r2SCAN+rVV10 with HSE06 band edges gives monolayer HfNI stacked on monolayer ZrS3 (remark: this method failed a lab check: barrier for holes) a valence band offset E_v(bottom layer) − E_v(top layer) of -1.410 eV. r2SCAN+rVV10 with HSE06 band edges predicts that monolayer ZrSe3 stacked on monolayer In2Se3-tet (remark: this method failed a lab check: barrier for holes) has a valence band offset E_v(bottom layer) − E_v(top layer) of 0.282 eV. r2SCAN+rVV10 with HSE06 band edges predicts that monolayer SnSe2 stacked on monolayer PbI2 (remark: this method failed a lab check: barrier for holes) has a valence band offset E_v(bottom layer) − E_v(top layer) of -0.323 eV. r2SCAN+rVV10 with HSE06 band edges predicts that monolayer GaS stacked on monolayer Bi2Te3 (remark: this method failed a lab check: barrier for holes) has a valence band offset E_v(bottom layer) − E_v(top layer) of 1.21 eV. r2SCAN+rVV10 with HSE06 band edges gives monolayer PtTeS stacked on monolayer SnS2 (remark: this method failed a lab check: barrier for holes) a valence band offset E_v(bottom layer) − E_v(top layer) of -0.926 eV.